{"formula": "takedaite (Ca3B2O6)", "xc": "r²SCAN", "energy above the convex hull [meV atom⁻¹]": 0.0, "cohesion energy [eV per atom]": 6.39, "ρ_calc [g cm⁻³]": 3.13, "measured": "density = 3.096 g/cm³ (calculated from X-ray cell)"}
{"formula": "AlGa2P2As", "sg": "I-4m2, tetragonal", "case": "under an applied pressure of 3 GPa", "xc": "GGA-PBEsol", "lowest q = 0 optical phonon frequency ν_opt (minus sign if imaginary) [cm-1]": 79.09, "mean phonon thermal conductivity κ_ph at a temperature of 300 K [W m⁻¹ K⁻¹]": 30.07, "phonon thermal conductivity κ_ph in the plane normal to c at 300 K [W m⁻¹ K⁻¹]": 32.95, "Tr(κ_L)/3 at 300 K with zero isotopic mass variance [W m⁻¹ K⁻¹]": 30.53}